Formula, Symmetry, Case, Functional, Electronic heat capacity coefficient γ [mJ/(mol K²)]
D022 titanium trialuminide (TiAl3), -, -, PBEsol+DMFT, 4.436
intermetallic Zr2CoNi, Amm2, -1% uniaxial deformation along [001], PBEsol+DMFT, 8.960
MnP-type PdSi, Pnma, -3.6% uniaxial strain along [001], PBEsol+DMFT, 0.970
V2CIn, P63/mmc, -, PBEsol+DMFT, 6.936